DFT results

Q: What does r2SCAN+rVV10 give for Sc13Os3Te8 in P-4n2?
A: The net spin moment is 0.00 μB per atom.

Q: What does DFT (LDA) give for Ir substituting for Co in TiCo4Pt in F-43m (1 in 16)?
A: The density of electronic states g(E) within roughly 0.4 eV on either side of the Fermi level is 1.441 states/eV per atom, the spin polarisation near the Fermi level is -53.74 %, the M_tot per cell is 19.94 Bohr magnetons and the largest on-site spin moment is 1.373 Bohr magnetons.

Q: What does DFT-r2SCAN give for TaNb4 in R-3m (remark: without LO-TO splitting)?
A: The top zone-centre optical mode is 189 cm⁻¹.

Task: estimate the DFT (LDA) result for Ag4CuAuBi2Te8 in I-4m2.
Answer: calculated Eg 0.00 eV

Task: estimate the r2SCAN+rVV10 result for CaFe5As3 in P21/m.
Answer: maximum local moment m_max 3.13 Bohr magnetons, μ_0M_s 0.31 T, magnitude of the spin polarisation P at the Fermi energy 12 % and ferromagnetic stabilization energy relative to the lowest competing magnetic order -58 meV per magnetic atom

Q: What does r2SCAN shifted to the HSE06 gap give for Na2NiSe2 in Cmc21?
A: The calculated absorption onset relative to the band gap is 0.54 eV, the direct optical absorption onset E_onset at 10 μm⁻¹ is 2.69 eV, the direct absorption coefficient at 589 nm is 0.00 per μm and the η_max of an ideal 0.5 μm thick solar cell (direct transitions only) is 9.6 %.

Task: estimate the DFT-r2SCAN result for amorphous cobalt-niobium (86 at.% Co and 14 at.% Nb) (remark: a learned potential made the glass).
Answer: density 8.915 g cm⁻³, mean coordination number 12.547, average bond distance 2.571 angstrom and E_form 0.085 eV atom⁻¹

Q: What does r2SCAN with HSE06 band edges give for Sb on Te's site in Be4Te3Se in P-4m2 (site 1a at 0 0 0, in the growth that favours it most)?
A: The ΔHf (EF = E_VBM + Eg/2) is 0.54 eV.